Simulation summary

- ThCdAsN [#129]: DFT (r2SCAN) electron effective mass 0.22 electron masses